{"formula": "K3Sr(PO4)2", "sg": "C2/m", "xc": "r²SCAN shifted to the HSE06 gap", "photon energy at which the direct absorption coefficient reaches 10 μm⁻¹ [eV]": 1.93}
{"formula": "ordered Na1.5Li0.5UTe3", "sg": "C2/m", "xc": "r²SCAN+rVV10 shifted to the HSE06 gap", "photon energy at which the direct absorption coefficient reaches 10 μm⁻¹ [eV]": 1.58, "η_max of an ideal 0.5 μm thick solar cell (direct transitions only) [%]": 29.5}
{"formula": "Ra2LaPaO6", "sg": "Fm-3m", "xc": "r²SCAN shifted to the HSE06 gap+SOC", "photon energy at which the direct absorption coefficient reaches 10 μm⁻¹ [eV]": 6.21, "α_dir(589 nm) [per μm]": 0.00, "η_max of an ideal 0.5 μm thick solar cell (direct transitions only) [%]": 0.0}
{"formula": "cubic double perovskite strontium aluminum tantalate", "xc": "r²SCAN shifted to the HSE06 gap", "photon energy at which the direct absorption coefficient reaches 10 μm⁻¹ [eV]": 5.94, "α_dir(589 nm) [per μm]": 0.00, "η_max of an ideal 0.5 μm thick solar cell (direct transitions only) [%]": 0.0}
{"formula": "K2HfWO6", "sg": "Fm-3m", "xc": "r²SCAN shifted to the HSE06 gap", "photon energy at which the direct absorption coefficient reaches 10 μm⁻¹ [eV]": 4.22, "α_dir(589 nm) [per μm]": 0.00, "η_max of an ideal 0.5 μm thick solar cell (direct transitions only) [%]": 0.1}
{"formula": "Li6ZnF8", "sg": "Fm-3m", "xc": "r²SCAN shifted to the HSE06 gap", "photon energy at which the direct absorption coefficient reaches 10 μm⁻¹ [eV]": 10.34, "α_dir(589 nm) [per μm]": 0.00, "η_max of an ideal 0.5 μm thick solar cell (direct transitions only) [%]": 0.0}
{"formula": "K3NaCu2F9", "sg": "P-3m1", "xc": "r²SCAN shifted to the HSE06 gap", "photon energy at which the direct absorption coefficient reaches 10 μm⁻¹ [eV]": 1.08}
{"formula": "AgSbF6 (silver hexafluoroantimonate)", "sg": "Fm-3m", "xc": "r²SCAN shifted to the HSE06 gap", "photon energy at which the direct absorption coefficient reaches 10 μm⁻¹ [eV]": 4.93, "α_dir(589 nm) [per μm]": 0.00, "η_max of an ideal 0.5 μm thick solar cell (direct transitions only) [%]": 0.3}